cupromolybdite (Cu3Mo2O9), gap: HSE06, wavelength: 248, thickness: 500 by an independent-particle absorption spectrum (r2SCAN+U, shifted to HSE06's gap) -> calculated absorption onset relative to the band gap 0.08 eV, n(248 nm) 2.43, optical anisotropy Δn (248 nm) 0.252
TlLaMo2O8 (I-4) by an independent-particle absorption spectrum (r2SCAN, shifted to HSE06's gap) -> calculated absorption onset relative to the band gap 0.18 eV, optical anisotropy Δn (589 nm) 0.079, n(589 nm) 2.28